formula; space group; method; remark; result
orthorhombic Al2AsBiIn2Sb2; Fmm2; HISS; -; conventional cell volume (32 atoms) 973.6 Å³
Cu2OsBr6; R-3; r2SCAN+rVV10; -; "conventional cell volume (hexagonal axes, Z = 3) 661.8 Å³; volume per atom 24.51 Å³"
double perovskite Ba2BiO6Y; Fm-3m; r²SCAN; -; "conventional cell volume 637.6 Å³; number of formula units Z 4"
orthorhombic titanium hafnium oxide TiHfO4; Cmmm; AM05; -; "conventional cell volume 137.4 Å³; number of formula units Z 2; volume per atom 11.45 Å³"
tetragonal FePt5 intermetallic; P4/mmm; r²SCAN; doubtful; "conventional cell volume 89.41 Å³; number of atoms in the cell 6; volume per atom 14.90 Å³"
cubic magnesium tin oxide Mg3SnO; Pm-3m; LDA; -; "conventional cell volume 79.01 Å³; number of formula units Z 1"
orthorhombic Ni3Pd3InSn intermetallic; Pmm2; r²SCAN; -; "conventional cell volume 126.8 Å³; number of atoms in the cell 8"
ferrite (Fe); -; GGA-PBE; -; conventional cell volume (2 atoms) 23.15 Å³
α-ClCs; -; HSEsol; -; "conventional cell volume 67.58 Å³; number of formula units Z 1"
Sc3S2; R-3m; r²SCAN; -; "conventional cell volume (hexagonal axes) 293.9 Å³; number of formula units Z 3; volume per atom 19.60 Å³"
cubic zinc cadmium telluride ZnCd3Te4; P-43m; GGA-PBEsol; -; "conventional cell volume 257.9 Å³; number of formula units Z 1; volume per atom 32.24 Å³"
tetragonal TiNbRu2 intermetallic; P4/mmm; MACE-MPA-0 (machine-learned potential); -; "conventional cell volume (4 atoms) 61.19 Å³; volume per atom 15.30 Å³"
LaRuF7; P21/c; r2SCAN+rVV10; -; "conventional cell volume 476.6 Å³; number of formula units Z 4"
2H-AlCuO2; -; rigid-ion Morse (force field); -; "conventional cell volume 78.72 Å³; number of atoms in the cell 8"
lepidocrocite (FeHO2); Cmcm; r2SCAN+U; -; "conventional cell volume 140.6 Å³; number of atoms in the cell 16"
orthorhombic cesium sodium phosphide CsNa2P; Pmmn; PBEsol+D3(BJ); -; "conventional cell volume (8 atoms) 231.1 Å³; volume per atom 28.88 Å³"